Computed values

CdBeTe2 [Pmc21], at 300 K by r²SCAN+rVV10 -> lattice thermal conductivity within one 100 nm grain (a) 4.7 W/(m K), lattice thermal conductivity within one 100 nm grain (b) 2.8 W/(m K), lattice thermal conductivity within one 100 nm grain (c) 2.7 W/(m K)
Hf2ZrGa4 [I4/mmm, tetragonal] by r2SCAN -> colour CIELAB (L*) 75, colour CIELAB (a*) 3, colour CIELAB (b*) -2, colour CIELAB (C*) 4